CrMo2Ir6Zn3 (Cmmm) by SevenNet-l3i5 (machine-learned potential) => volume of the unit cell (24 atoms) 347.3 Å³
Al2PAs (P-4m2) by PBEsol => unit cell volume 86.44 Å³, number of formula units Z 1, volume per atom 21.61 Å³
SnBe2SiP4 (I-4) by HSE06 => volume of the conventional unit cell (16 atoms) 289.4 Å³, volume per atom 18.09 Å³
PtCs2 (P63/mmc) by HSEsol => unit-cell volume 216.0 Å³, number of formula units Z 2
InGa2NSbAs (Cm) by HSEsol+SOC => cell volume V (Z = 2) 252.1 Å³, volume per atom 21.01 Å³
Sn2LaNaO6 (P4/mmm) by PBEsol => volume of the unit cell 131.8 Å³, number of formula units Z 1
AlPtU (P-62m) by r2SCAN => cell volume (9 atoms) 179.1 Å³, volume per atom 19.90 Å³
SnZnNa2Se4 (I-42m) by HSE06 => unit-cell volume 391.4 Å³, number of atoms in the cell 16
Cu2HfS3 (P21/m) by PBEsol => unit-cell volume (Z = 2) 219.6 Å³
Ga2Fe6B (P-62m) by r2SCAN => unit-cell volume 104.3 Å³, number of atoms in the cell 9
Al2CuRh3 (P4/mmm) by r2SCAN => unit cell volume (6 atoms) 78.18 Å³, volume per atom 13.03 Å³
AlGa2AsN2 (Pm) by PET-OMat-S (machine-learned potential) => cell volume (12 atoms) 187.6 Å³